DFT results

compound  symmetry  functional  result
Ir4NiSi2  R-3m  r2SCAN  unit cell volume (hexagonal axes, 21 atoms) 284.3 Å³
Fe2P-type Pt2Ge  -  PET-OMat-S (machine-learned potential)  unit cell volume (Z = 3) 143.1 Å³
SnGe4Te4Se  R3m  r²SCAN+rVV10  unit cell volume (hexagonal axes, 30 atoms) 817.5 Å³
C20H14N4  P-1  r²SCAN+D3(BJ)  unit cell volume (38 atoms) 365.4 Å³
AgInMo2O8  C2  HSE06  unit cell volume (Z = 6) 900.7 Å³; volume per atom 12.51 Å³
ordered Hf0.5Zr0.5O2  C2/m  PBE  unit cell volume 346.8 Å³; number of atoms in the cell 24; volume per atom 14.45 Å³
Sc2Ni12P7  P-6  PBE  unit cell volume (Z = 1) 250.7 Å³
SrGa5  P6/mmm  r2SCAN  unit cell volume (6 atoms) 124.9 Å³
WMoS2Te2  P3m1  r²SCAN+rVV10  unit cell volume 128.3 Å³; number of formula units Z 1
KCuTe  Cmcm  r2SCAN  unit cell volume (12 atoms) 499.4 Å³
NbIrCoNi  Pmmm  PET-OMat-S (machine-learned potential)  unit cell volume (Z = 1) 53.39 Å³; volume per atom 13.35 Å³
SrAlSiH  P3m1  PET-OMat-S (machine-learned potential)  unit cell volume 76.46 Å³; number of atoms in the cell 4
PdCu6  P4/mmm  r2SCAN  unit cell volume (Z = 1) 90.86 Å³
AlInGaAs3  P1  PBEsol  unit cell volume 293.3 Å³; number of atoms in the cell 12
Y2CuSnSb4  I-42m  r2SCAN  unit cell volume (16 atoms) 413.0 Å³
Ba2Bi2O5  P21/c  PBE  unit cell volume 359.4 Å³; number of atoms in the cell 18
MgCdSn2O6  R3  SCAN  unit cell volume (hexagonal axes) 359.9 Å³; number of formula units Z 3; volume per atom 12.00 Å³
Mo3WSi8  Immm  PBE  unit cell volume 327.4 Å³; number of atoms in the cell 24
Sc2NbVAl4Sb4  C222  PBEsol  unit cell volume (24 atoms) 455.2 Å³; volume per atom 18.96 Å³
BaAlBr6  Fm-3m  LDA  unit cell volume (Z = 4) 1354 Å³; volume per atom 42.32 Å³
KTaO3  R-3  PBEsol  unit cell volume (hexagonal axes) 454.2 Å³; number of atoms in the cell 30; volume per atom 15.14 Å³
Mg2Fe2Se5  P2/c  r²SCAN+rVV10  unit cell volume (72 atoms) 1609 Å³
Ba6Cu4Sc3InO10Se4  Amm2  r2SCAN  unit cell volume (Z = 2) 978.9 Å³
GeSi5N8  Pm  PET-OMAD-S+D3(BJ) (machine-learned potential)  unit cell volume 149.0 Å³; number of formula units Z 1; volume per atom 10.65 Å³